ZrAl2 in P6/mmm, -1.5% uniaxial strain along [1-100] / vdW-DF3-opt2 / lowest zone-centre optic mode frequency (negative when imaginary) 138.7 cm-1
GaBP2 in P-4m2, -1.2% biaxial strain in the (110) plane / DFT (PBEsol) / lowest zone-centre optic mode frequency (negative when imaginary) 159.9 cm-1 / lattice thermal conductivity at 300 K, averaged over x, y and z 82.83 W/m-K / lattice contribution to the thermal conductivity normal to the c axis at 300 K 92.10 W/m-K / c-axis lattice thermal conductivity at 300 K 64.28 W/m-K / lattice thermal conductivity (κxx + κyy + κzz)/3 at 300 K with one isotope per element 91.04 W/m-K
KBC in P-6m2 / PET-OMat-S (machine-learned potential) / lowest zone-centre optic mode frequency (negative when imaginary) 147.0 cm-1
K2Tl3InBr6 in C2, +0.5% biaxial strain in the (001) plane / r2SCAN meta-GGA / lowest zone-centre optic mode frequency (negative when imaginary) 16.26 cm-1 / direction-averaged optical dielectric constant 3.873 / static refractive index n(0) averaged over directions 1.968
Al4Te4BrClI2 in P1 / rVV10 / lowest zone-centre optic mode frequency (negative when imaginary) 23.08 cm-1
Cd2SnO4 in Pbam, -1.2% biaxial strain in the (100) plane / DFT (PBEsol) / lowest zone-centre optic mode frequency (negative when imaginary) 74.08 cm-1
AgCuHgGeSe4 in I-4 / DFT (PBEsol) / lowest zone-centre optic mode frequency (negative when imaginary) 25.14 cm-1
AuSn2Sb in R-3m, +3% biaxial strain in the (0001) plane, other dimensions held / HSE06 hybrid DFT / lowest zone-centre optic mode frequency (negative when imaginary) 48.50 cm-1
delta-Al3Ni2 in P-3m1, +2.25% shear strain between [0001] and [11-20] / DFT (PBEsol) / lowest zone-centre optic mode frequency (negative when imaginary) 201.5 cm-1
Cu4Sn in I4/m, +0.8% biaxial strain in the (001) plane / HSE06 hybrid DFT / lowest zone-centre optic mode frequency (negative when imaginary) 89.96 cm-1
LuTiNO2 in I2_12_12_1 / DFT (PBEsol) / lowest zone-centre optic mode frequency (negative when imaginary) -49.71 cm-1 / direction-averaged optical dielectric constant 8.094 / static refractive index n(0) averaged over directions 2.845
TiTa2Si2C5 in P3m1 / PET-MAD-S 1.6 (machine-learned potential) / lowest zone-centre optic mode frequency (negative when imaginary) 82.79 cm-1
Be2Mg2STe3 in P-4m2 / DFT (PBEsol) / lowest zone-centre optic mode frequency (negative when imaginary) 28.90 cm-1
Cu2HgTiSSe3 in Cm, +1.5% shear strain between [001] and [010] / r2SCAN meta-GGA / lowest zone-centre optic mode frequency (negative when imaginary) 34.50 cm-1
AsSeCl in P2_1/m / rVV10 / lowest zone-centre optic mode frequency (negative when imaginary) 64.35 cm-1
SrPb5Te6 in C2/m / PET-OMat-S (machine-learned potential) / lowest zone-centre optic mode frequency (negative when imaginary) 19.47 cm-1
ordered Ta0.5Nb0.5W5 in P-1 / DFT (PBEsol) / lowest zone-centre optic mode frequency (negative when imaginary) 134.4 cm-1
Ni2Cu7 in P-31m / SevenNet-l3i5 (machine-learned potential) / lowest zone-centre optic mode frequency (negative when imaginary) 91.80 cm-1
Cu2GeS3 in Imm2 / DFT (PBEsol) / lowest zone-centre optic mode frequency (negative when imaginary) 68.05 cm-1
Ca3Ga3Si2TaO14 in P321 / r²SCAN+D3(BJ) / lowest zone-centre optic mode frequency (negative when imaginary) 46.01 cm-1 / direction-averaged optical dielectric constant 3.282 / static refractive index n(0) averaged over directions 1.812 / signed birefringence (nε − nω) 0.070
NiAs-type MgTe, +3% biaxial strain in the (11-20) plane / r2SCAN meta-GGA / lowest zone-centre optic mode frequency (negative when imaginary) 82.99 cm-1 / direction-averaged optical dielectric constant 7.580 / static refractive index n(0) averaged over directions 2.753
CaLa2Cd3 in P4/mmm, on the lattice of CaLa2Zn3 / DFT (PBEsol) / lowest zone-centre optic mode frequency (negative when imaginary) 71.07 cm-1
Mg4STe3 in Cm, -2% biaxial strain in the (001) plane / DFT (PBEsol) / lowest zone-centre optic mode frequency (negative when imaginary) 35.09 cm-1 / direction-averaged optical dielectric constant 5.420 / static refractive index n(0) averaged over directions 2.328
Fe3Al2Sn in P-3m1 / HSE06 hybrid DFT / lowest zone-centre optic mode frequency (negative when imaginary) 19.36 cm-1
BeCd2Te3 in Cc / DFT (PBEsol) / lowest zone-centre optic mode frequency (negative when imaginary) 34.98 cm-1
SnGeSiO6 in P312, -4.5% biaxial strain in the (0001) plane, other dimensions held / DFT (PBEsol) / lowest zone-centre optic mode frequency (negative when imaginary) 201.7 cm-1 / direction-averaged optical dielectric constant 3.905 / static refractive index n(0) averaged over directions 1.976 / signed birefringence (nε − nω) -0.010
ZnCd3Se2Te2 in Cmm2 / r2SCAN meta-GGA / lowest zone-centre optic mode frequency (negative when imaginary) 37.72 cm-1 / lattice thermal conductivity at 300 K, averaged over x, y and z 4.137 W/m-K / lattice thermal conductivity (κxx + κyy + κzz)/3 at 300 K with one isotope per element 4.190 W/m-K
YIr in P6_3/mmc / MACE-MPA-0 (machine-learned potential) / lowest zone-centre optic mode frequency (negative when imaginary) 90.64 cm-1
La2FeTe in R-3m / SevenNet-l3i5 (machine-learned potential) / lowest zone-centre optic mode frequency (negative when imaginary) 17.11 cm-1
LaAuO2 in P6_3/mmc / DFT (PBEsol) / lowest zone-centre optic mode frequency (negative when imaginary) 19.28 cm-1
chalcopyrite AgGaTe2 / r2SCAN meta-GGA / lowest zone-centre optic mode frequency (negative when imaginary) 30.34 cm-1
MgGeP2 in P-4m2, -1.5% uniaxial strain along [100], other dimensions held / DFT (PBEsol) / lowest zone-centre optic mode frequency (negative when imaginary) 84.67 cm-1